Computed values

compound, space group, method, result
cubic Cd₂Ni₃Si₃As₆, "I4̄3m, No. 217", DFT (PBE), cell volume V (Z = 4) 1055 Å³
Fe5PtNi4, P4/mmm, r2SCAN meta-GGA, cell volume V 117.9 Å³; number of atoms in the cell 10; volume per atom 11.79 Å³
cubic Tb₄Si₃O₁₂, "I4̄3d, No. 220", r2SCAN meta-GGA, cell volume V 994.1 Å³; number of formula units Z 4
monoclinic PbGeSi₇C, "Pm, No. 6", DFT (PBEsol), cell volume V (20 atoms) 397.5 Å³
tetragonal lanthanum yttrium gallium oxide LaYGa₂O₆, "P4/mmm, No. 123", MACE-MPA-0 (machine-learned potential), cell volume V 116.6 Å³; number of atoms in the cell 10
Li9Mn2N8, Pmm2, DFT (PBE), cell volume V (Z = 1) 204.1 Å³
tetragonal Al₅P₂AsSb₂, "I4̄m2, No. 119", DFT (PBEsol), cell volume V 484.5 Å³; number of formula units Z 2
trigonal PbSi₆C, "P3m1, No. 156", DFT-LDA, cell volume V 145.8 Å³; number of atoms in the cell 8
orthorhombic CdCa₂SbP, "Cmc2₁, No. 36", r2SCAN+rVV10, cell volume V (Z = 4) 518.8 Å³; volume per atom 25.94 Å³
trigonal Cd₄S₃Se, "P3m1, No. 156", Stillinger-Weber (force field), cell volume V 204.2 Å³; number of formula units Z 1
trigonal intermetallic Cu₂In₂Bi, "P3m1, No. 156", DFT (PBEsol), cell volume V 209.9 Å³; number of atoms in the cell 10
orthorhombic intermetallic Ca₃In₂Bi₄, "Pnnm, No. 58", SevenNet-0 (machine-learned potential), cell volume V (18 atoms) 593.8 Å³
monoclinic Sn₂GeS₂Se₄, "Cm, No. 8", PBE+D3(BJ), cell volume V 421.1 Å³; number of atoms in the cell 18; volume per atom 23.39 Å³
orthorhombic AgMoO₆As, "Pna2₁, No. 33", r2SCAN meta-GGA, cell volume V (36 atoms) 493.2 Å³; volume per atom 13.70 Å³
B2Al8P2SbAs7, Pm, DFT (PBEsol), cell volume V 423.2 Å³; number of atoms in the cell 20; volume per atom 21.16 Å³
monoclinic rubidium potassium sodium iodide RbK₂NaI₄, "P2/m, No. 10", r2SCAN+rVV10, cell volume V 336.2 Å³; number of formula units Z 1; volume per atom 42.02 Å³
SnGeSSe, P21/m, rev-vdW-DF2, cell volume V 193.7 Å³; number of formula units Z 2
triclinic lithium molybdenum telluride Li₂Mo₃Te₄, "P1̄, No. 2", r2SCAN+rVV10, cell volume V (Z = 2) 401.2 Å³
triclinic palladium germanide Pd₄Ge, "P1̄, No. 2", r2SCAN meta-GGA, cell volume V 149.6 Å³; number of atoms in the cell 10; volume per atom 14.96 Å³
Sr2NiO4, I4/mmm, DFT (PBEsol), cell volume V (14 atoms) 175.7 Å³
orthorhombic AlZnON, "Pna2₁, No. 33", r2SCANh, cell volume V 176.6 Å³; number of atoms in the cell 16
trigonal intermetallic Ba₂Au, "P3̄m1, No. 164", HSE06 hybrid DFT, cell volume V (3 atoms) 154.9 Å³
monoclinic Ca₂Si₃O₈, "C2/m, No. 12", r2SCAN meta-GGA, cell volume V 269.9 Å³; number of formula units Z 2; volume per atom 10.38 Å³
monoclinic Sn₂Ge₃Si₃, "Pm, No. 6", DFT (PBEsol), cell volume V 194.0 Å³; number of formula units Z 1